Crystal & Space group & Method & E_hull [meV/atom] & Atomisation energy per atom [eV per atom] & Density ρ [g/cm3] \\
\hline
C18H16N2S3 & C2/c & r2SCAN+rVV10 & 165 & 5.01 & 1.51 \\